Simulation summary

DFT (r2SCAN) gives Y13Rh4Sb9Te4 (R3) a conventional cell volume (hexagonal axes, Z = 3) of 2496 Å³ and a volume per atom of 27.73 Å³.
DFT (PBEsol) gives K2CdTiO4 (I-4) a conventional cell volume (Z = 2) of 277.2 Å³.
SCAN+rVV10 gives cubic Ag<sub>2</sub>WO<sub>4</sub> a conventional cell volume (56 atoms) of 800.4 Å³ and a volume per atom of 14.29 Å³.
GFN1-xTB (tight binding) gives InGaAl2P4 (Pm) a conventional cell volume of 181.8 Å³ and a number of atoms in the cell of 8.
DFT (r2SCAN) predicts that corundum-type Mg<sub>4</sub>Ta<sub>2</sub>O<sub>9</sub> has a conventional cell volume of 322.3 Å³ and a number of atoms in the cell of 30.
r²SCAN+U predicts that Nb<sub>2</sub>VO<sub>4</sub> (Pbcn) has a conventional cell volume (28 atoms) of 321.7 Å³.
DFT (PBEsol) gives ZrNi<sub>2</sub>SiGe (I4mm) a conventional cell volume (Z = 6) of 417.2 Å³.
PBEsol+D3(BJ) gives CuIn (P4/mmm) a conventional cell volume (Z = 1) of 31.80 Å³ and a volume per atom of 15.90 Å³.
MACE-MPA-0 (machine-learned potential) predicts that Lu<sub>2</sub>NBi (P4/nmm) has a conventional cell volume of 176.6 Å³, a number of atoms in the cell of 8 and a volume per atom of 22.08 Å³.
r²SCAN+U predicts that Na<sub>3</sub>Al<sub>2</sub>V<sub>3</sub>O<sub>12</sub> (Ia-3d) has a conventional cell volume of 1771 Å³ and a number of formula units Z of 8.
hybrid DFT (HSE06) gives BeZnSeTe (R3m) a conventional cell volume (hexagonal axes) of 550.0 Å³, a number of formula units Z of 6 and a volume per atom of 22.92 Å³.
DFT (LDA) gives SiGe<sub>7</sub> (P-43m) a conventional cell volume of 178.4 Å³ and a number of atoms in the cell of 8.
MACE-MPA-0 (machine-learned potential) predicts that corundum-type Lu<sub>2</sub>S<sub>3</sub> has a conventional cell volume (hexagonal axes, 30 atoms) of 711.0 Å³.
PET-OMat-S (machine-learned potential) gives Ti2CN (P-3m1) a conventional cell volume of 119.0 Å³ and a number of atoms in the cell of 12.
AM05 gives Ga4Al2P3N3 (C222) a conventional cell volume (24 atoms) of 365.7 Å³.
RPBE gives B2 ScAg (Pm-3m) a conventional cell volume of 42.10 Å³ and a number of atoms in the cell of 2.